{"formula": "hexagonal GeW17Se36", "sg": "P-6m2", "xc": "r2SCAN+rVV10", "cell volume [Å³]": 1126, "number of atoms in the cell": 54}
{"formula": "SiGe", "sg": "Pmma", "xc": "HSE06", "unit-cell volume [Å³]": 257.1, "number of formula units Z": 6}